r2SCAN predicts that the 193Ir Mössbauer spectrum of IrPdZnGa (space group F-43m) has an isomer shift (IS) at the Ir site relative to Ir metal of -0.88 mm/s and an Ir quadrupole splitting of 0.00 mm/s.

r2SCAN gives MgBaTe2O7 (space group Ama2) (at 300 K) a median mean free path (MFP) of heat-conducting phonons of 28 nm, a median group speed of heat-conducting phonon modes of 2.6 km/s and a median phonon lifetime (heat-carrying modes) of 9.9 ps.

HSE06 predicts that AlGa2ZnCa (space group I-4m2) has a softest optical mode frequency at q = 0 (negative if unstable) of 89.63 1/cm.

r2SCAN gives LaYSc2O8 (space group Cm) a mean atomic volume of 12 A^3/atom.

HSE06 gives Cs2PtH4 (space group I4/mmm) a ΔHf of -0.5 eV atom⁻¹.

r2SCAN+U predicts that NiSrP2O7 (space group P21/c) has a u_rms(Sr) along a at 298 K of 0.079 Å, an rms displacement u_rms of Sr along [010] at T = 298 K of 0.086 Å, a Sr c-axis RMS displacement at 298 K of 0.094 Å, a u_rms(Ni) along a at 298 K of 0.080 Å, an rms displacement u_rms of Ni along [010] at T = 298 K of 0.073 Å and a Ni c-axis RMS displacement at 298 K of 0.077 Å.

HSE06 predicts that Zn2Mg3O5 (space group C2/m) has a computed direct band gap of 4.790 eV.

r2SCAN+rVV10 predicts that AuLuCaTe3 (space group P21/m) has a computed smallest direct gap of 0.40 eV and a computed band gap including spin-orbit coupling of 0.28 eV.

HSE06 with spin–orbit coupling gives mobile holes (h⁺) in SnAg4P10 (space group R3m) a (PF/τ)_max (300 K) of 2.5 ×10¹⁰ W/(m K² s), a (PF/τ)_max (600 K) of 6.8 ×10¹⁰ W/(m K² s) and a (PF/τ)_max (900 K) of 15 ×10¹⁰ W/(m K² s).

r2SCAN gives MgB (space group R-3m) (remark: metallic, and in good metals electrons carry most of the heat) an electronic thermal conductivity κe at 300 K estimated using the Wiedemann-Franz law of 130 W/mK, a bulk-to-shear modulus ratio of 1.47, a longitudinal speed of sound of 8.85 km/s, a vt of 5.29 km/s, a Debye-averaged speed of sound of 5.85 km/s, a T_Debye of 748 K and a minimum lattice thermal conductivity of 2.0 W/mK.

r2SCAN gives ZnTi4C2Sb (space group P-6m2) an optical dielectric constant (real part, 633 nm) of -5.5 and an imaginary dielectric function ε2(633 nm) of 15.

HSE06 with spin–orbit coupling gives n-type conduction in NbSiAs (space group P4/nmm) a 600 K Seebeck coefficient when doped to 1e+18 carriers per cubic centimeter of -10 μV K⁻¹, a 600 K Seebeck coefficient when doped to 1e+19 carriers per cubic centimeter of -10 μV K⁻¹, a 600 K Seebeck coefficient when doped to 1e+20 carriers per cubic centimeter of -14 μV K⁻¹ and a 600 K Seebeck coefficient when doped to 1e+21 carriers per cubic centimeter of -37 μV K⁻¹.